Calculated properties

orthorhombic InAg<sub>3</sub>Sc (Cmcm, orthorhombic) by r²SCAN -> imaginary part of the interband dielectric function at 0.5 eV 34, imaginary part of the interband dielectric function at 0.75 eV 29, imaginary part of the interband dielectric function at 1 eV 31, imaginary part of the interband dielectric function at 1.25 eV 38, imaginary part of the interband dielectric function at 1.5 eV 30, imaginary part of the interband dielectric function at 2 eV 16
tetragonal AgIr<sub>3</sub>Sc<sub>4</sub> (P4/mmm, tetragonal) by r²SCAN -> imaginary part of the interband dielectric function at 0.5 eV 62, imaginary part of the interband dielectric function at 0.75 eV 53, imaginary part of the interband dielectric function at 1 eV 61, imaginary part of the interband dielectric function at 1.25 eV 39, imaginary part of the interband dielectric function at 1.5 eV 24, imaginary part of the interband dielectric function at 2 eV 12
monoclinic AlAuMgCa (C2/m, monoclinic) by r²SCAN -> imaginary part of the interband dielectric function at 0.5 eV 74, imaginary part of the interband dielectric function at 0.75 eV 49, imaginary part of the interband dielectric function at 1 eV 32, imaginary part of the interband dielectric function at 1.25 eV 25, imaginary part of the interband dielectric function at 1.5 eV 23, imaginary part of the interband dielectric function at 2 eV 16
rhombohedral AlZn<sub>3</sub>Sc<sub>4</sub> (R-3m, rhombohedral) by r²SCAN -> imaginary part of the interband dielectric function at 0.5 eV 13, imaginary part of the interband dielectric function at 0.75 eV 5.0, imaginary part of the interband dielectric function at 1 eV 8.3, imaginary part of the interband dielectric function at 1.25 eV 18, imaginary part of the interband dielectric function at 1.5 eV 27, imaginary part of the interband dielectric function at 2 eV 21
hexagonal Ga<sub>4</sub>Pd<sub>6</sub>Ca (P-6m2, hexagonal) by r²SCAN -> imaginary part of the interband dielectric function at 0.5 eV 70, imaginary part of the interband dielectric function at 0.75 eV 55, imaginary part of the interband dielectric function at 1 eV 38, imaginary part of the interband dielectric function at 1.25 eV 31, imaginary part of the interband dielectric function at 1.5 eV 24, imaginary part of the interband dielectric function at 2 eV 15
α-PbO<sub>2</sub> (Pbcn, orthorhombic) by r²SCAN -> imaginary part of the interband dielectric function at 0.5 eV 2.6, imaginary part of the interband dielectric function at 0.75 eV 2.4, imaginary part of the interband dielectric function at 1 eV 2.1, imaginary part of the interband dielectric function at 1.25 eV 2.5, imaginary part of the interband dielectric function at 1.5 eV 2.8, imaginary part of the interband dielectric function at 2 eV 2.9
BaSrAg2 (Amm2) by r²SCAN -> imaginary part of the interband dielectric function at 0.5 eV 41, imaginary part of the interband dielectric function at 0.75 eV 41, imaginary part of the interband dielectric function at 1 eV 23, imaginary part of the interband dielectric function at 1.25 eV 17, imaginary part of the interband dielectric function at 1.5 eV 13, imaginary part of the interband dielectric function at 2 eV 8.5
CaNiC2 (Amm2) by r²SCAN -> imaginary part of the interband dielectric function at 0.5 eV 0.79, imaginary part of the interband dielectric function at 0.75 eV 0.86, imaginary part of the interband dielectric function at 1 eV 1.4, imaginary part of the interband dielectric function at 1.25 eV 3.6, imaginary part of the interband dielectric function at 1.5 eV 11, imaginary part of the interband dielectric function at 2 eV 13